Computed values

| Compound | Functional | Result |
|---|---|---|
| tetragonal YSi2(101) deposited on orthorhombic MgTe2O5(010) | r2SCAN+rVV10 | shortest distance across 1.85 Å; interface dipole -0.33 eV |
| tetragonal NbP(001) deposited on cubic CaO(100) | r2SCAN+rVV10 | shortest distance across 2.20 Å |
| cubic AlSb(110) deposited on trigonal SiO2(10-11), coincidence cell 2 | r2SCAN+rVV10 | shortest distance across 1.70 Å |
| tetragonal MnAl(001) deposited on rhombohedral BaTiO3(11-20) | r2SCAN+rVV10 | shortest distance across 1.76 Å; interface dipole 0.76 eV |
| cubic Ag(111) deposited on rhombohedral NaTmS2(0001) | r2SCAN+rVV10 | shortest distance across 2.87 Å; interface dipole 1.61 eV |
| trigonal Zr5Te6(10-11) deposited on cubic CaSe(100) | r2SCAN+rVV10 | shortest distance across 2.74 Å; interface dipole 0.59 eV |
| hexagonal Pd2Si(10-10) deposited on tetragonal InGaSb2(100) [zincblende (110)] | r2SCAN+rVV10 | shortest distance across 2.61 Å; interface dipole 0.69 eV |
| cubic FeCo(110) deposited on cubic Bi12SiO20(110) | r2SCAN+rVV10 | shortest distance across 1.87 Å; interface dipole 0.64 eV |